First-principles data

When PHS<sub>2</sub> (space group Pna2<sub>1</sub>) is calculated with r²SCAN, the energy of formation is -0.2 eV per atom.

When Y<sub>2</sub>MgRu (space group P4/mmm) is calculated with r²SCAN, the states at the Fermi level is 0.58 per eV per atom.

When Hf2Mn4Al3C3 (space group C2/c) is calculated with r²SCAN, the calculated band gap with spin-orbit coupling is 0.00 eV.

We ran r2SCAN+rVV10 on I-42m V<sub>3</sub>S (110) with a Fm-3m TaC (100) overlayer and found that its work of separation is 3.90 J/m², its shortest distance across is 1.99 Å and its contact potential is 0.0451 eV.

We ran r2SCAN+SOC on p-type carriers in Sr<sub>2</sub>Ta<sub>2</sub>O<sub>7</sub> (space group Fd-3m) and found that its highest power factor over relaxation time (300 K) is 16 ×10¹⁰ W/(m K² s), its highest power factor over relaxation time (600 K) is 31 ×10¹⁰ W/(m K² s) and its highest power factor over relaxation time (900 K) is 36 ×10¹⁰ W/(m K² s).

When C<sub>5</sub>H<sub>4</sub>O<sub>4</sub> (space group Cmcm) is calculated with r2SCAN+rVV10, the calculated least direct gap is 4.54 eV.

When the neutral V<sub>Rh</sub> defect (site 1 of 3) in Rh<sub>5</sub>Pt<sub>2</sub> (space group I4/mmm) (35-atom simulation cell) is calculated with PBEsol+DMFT, the largest lasting moment of a d shell in the paramagnet is 0.187 μB and the largest instantaneous moment of a d shell is 1.328 μB.

When MnNiRhGe (space group I-4m2) is calculated with r²SCAN, the permittivity at 633 nm (ε1) is 3.1 and the permittivity at 633 nm (ε2) is 18.